First-principles data

Q: What does DFT (r2SCAN) give for Cu1 H2 K1 [R-3m]?
A: The magnetic moment is 0.00 μB/formula unit.

Q: What does DFT (r2SCAN) give for Ba2 Bi1 Rh2 Si2 [I4/mmm]?
A: The total spin moment is 0.00 μB/formula unit.

Q: What does MGGAC give for Hf1 P1 V1 [P-62m]?
A: The net moment per formula unit is 1.35 μB.

Q: What does DFT (r2SCAN) give for ScBO3 (scandium orthoborate) [C2/c]?
A: The total spin moment per formula unit is 0.00 μB.

Q: What does HSEsol give for In6 O12 W1 [R-3]?
A: The total magnetic moment is 0.00 μB per formula unit.

Q: What does DFT (r2SCAN) give for Cu3Au-type TiPt3?
A: The total spin moment is 0.00 μB/formula unit.

Q: What does DFT (r2SCAN) give for NiSnS [P213]?
A: The magnetic moment is 0.00 μB/formula unit.

Q: What does r2SCAN+rVV10 give for As2 Cd1 In1 K1 [I-4m2]?
A: The total magnetic moment per formula unit is 0.00 μB.

Task: estimate the DFT (r2SCAN) result for Al3 Pd2 Th1 [P6/mmm].
Answer: magnetic moment 0.00 μB per formula unit

Task: estimate the GAM result for Ni6 Pd2 Ru1 [Immm] (remark: doubtful; another spin order may be lower).
Answer: magnetic moment 6.81 μB per formula unit

Q: What does DFT (r2SCAN) give for Co1 Mn2 Si3 [Cmmm]?
A: The total spin moment is 0.00 μB/formula unit.

Q: What does DFT (r2SCAN) give for Co1 Fe2 Rh1 [P4/mmm]?
A: The net moment is 9.17 μB/formula unit.

Task: estimate the DFT (r2SCAN) result for CaF2-type iron disilicide.
Answer: magnetic moment per formula unit 0.00 μB

Task: estimate the r2SCAN+rVV10 result for Ag2 Ge1 S4 Sr1 [I222].
Answer: total magnetic moment 0.00 μB/formula unit

Q: What does DFT (r2SCAN) give for Ag1 Cr1 S4 Zr1 [Imma]?
A: The magnetic moment per formula unit is 0.00 μB.

Q: What does DFT (r2SCAN) give for Al4 Fe1 O7 [Cmcm] (remark: other calculations of this phase find no net moment)?
A: The M_tot per f.u. is 4.00 μ_B.

Q: What does DFT (r2SCAN) give for Au1 Mn1 [Pm-3m] (remark: not the ground state)?
A: The net magnetic moment is 4.32 μB/formula unit.

Task: estimate the DFT (PBEsol) result for AgCrS2 [C2/m].
Answer: magnetic moment per formula unit 0.00 μB

Q: What does hybrid DFT (HSE06) give for Al8SbP7 [P3m1]?
A: The net magnetic moment is 0.00 μB per formula unit.

Task: estimate the DFT (r2SCAN) result for Fe1 Mn1 O3 [R-3].
Answer: magnetic moment 1.0 μB/formula unit

Task: estimate the DFT (r2SCAN) result for Mg2TiO4 (dimagnesium titanate) [P2/c].
Answer: total magnetic moment per formula unit 0.00 μB

Q: What does DFT (r2SCAN) give for In1 Pt1 [C2/m]?
A: The magnetic moment per formula unit is 0.00 μB.

Task: estimate the DFT (r2SCAN) result for ZrTi3Nb3 [P21/m].
Answer: net moment 0.00 μB/formula unit

Task: estimate the DFT (r2SCAN) result for Ge1 Mn2 N3 [Cmc21].
Answer: total magnetic moment 0.00 μB/formula unit

Q: What does r2SCAN+rVV10 give for K1 Mg1 Na1 P1 [P4/nmm]?
A: The magnetic moment is 0.00 μB per formula unit.

Q: What does r2SCAN+rVV10 give for Be2 Te3 Zn1 [P61]?
A: The total magnetic moment is 0.00 μB per formula unit.

Q: What does DFT (r2SCAN) give for Ag1 F4 Hg1 [I4/mcm]?
A: The net moment per formula unit is 0.00 μB.

Task: estimate the B3LYP result for CaGe3Se4 [Pm].
Answer: total spin moment 0.00 μB per formula unit

Task: estimate the DFT (r2SCAN) result for Ac1 Ag1 Po2 [P21/c].
Answer: magnetic moment 0.00 μB/formula unit

Task: estimate the HSE03 result for Al1 Bi1 Fe1 La1 O6 [R3] (remark: not the ground state).
Answer: total spin moment 5.0 μB per formula unit

Task: estimate the DFT (r2SCAN) result for Ir6 La4 O19 [I23].
Answer: net magnetic moment 2.00 μB per formula unit

Q: What does DFT (r2SCAN) give for Ca9 Na1 [P4/mmm]?
A: The M_tot per f.u. is 0.00 μ_B.